First-principles data

compound, space group, theory, atomic volume [Å³/atom]
Sr₂Rh₂Ga intermetallic, "C2/c, No. 15", r2SCAN, 23
titanium iridium aluminum oxide (Ti₃Ir₂AlO), "Fd3̄m, No. 227", PBEsol, 13